CdSnF6 (R-3), at 300 K; r²SCAN; wavenumber below which vibrational modes carry 50% of the heat current: 38 cm^-1; wavenumber below which vibrational modes carry 90% of the heat current: 128 cm^-1
ZnMn2O4 (I41/amd), at 300 K; r2SCAN+U; wavenumber below which vibrational modes carry 50% of the heat current: 73 cm^-1; wavenumber below which vibrational modes carry 90% of the heat current: 225 cm^-1
protoenstatite (MgSiO3), at 300 K; r²SCAN; wavenumber below which vibrational modes carry 50% of the heat current: 110 cm^-1; wavenumber below which vibrational modes carry 90% of the heat current: 341 cm^-1
CdZnS2 (P-4m2), at 600 K; r²SCAN; wavenumber below which vibrational modes carry 50% of the heat current: 41 cm^-1; wavenumber below which vibrational modes carry 90% of the heat current: 86 cm^-1
CaMn2P2 (P-3m1), at 600 K; r²SCAN; wavenumber below which vibrational modes carry 50% of the heat current: 72 cm^-1; wavenumber below which vibrational modes carry 90% of the heat current: 141 cm^-1
PdInTaO6 (P42nm), at 300 K; r²SCAN; wavenumber below which vibrational modes carry 50% of the heat current: 68 cm^-1; wavenumber below which vibrational modes carry 90% of the heat current: 163 cm^-1
SrBi2O6 (P63/mcm), at 600 K; r²SCAN; wavenumber below which vibrational modes carry 50% of the heat current: 47 cm^-1; wavenumber below which vibrational modes carry 90% of the heat current: 187 cm^-1
BaNi2(AsO4)2 (R-3), at 300 K; r2SCAN+U; wavenumber below which vibrational modes carry 50% of the heat current: 56 cm^-1; wavenumber below which vibrational modes carry 90% of the heat current: 190 cm^-1
ZnGa2O4 (Imma), at 600 K; r²SCAN; wavenumber below which vibrational modes carry 50% of the heat current: 67 cm^-1; wavenumber below which vibrational modes carry 90% of the heat current: 193 cm^-1
layered Li2MnO3 (C2/m), at 600 K; r2SCAN+U; wavenumber below which vibrational modes carry 50% of the heat current: 125 cm^-1; wavenumber below which vibrational modes carry 90% of the heat current: 397 cm^-1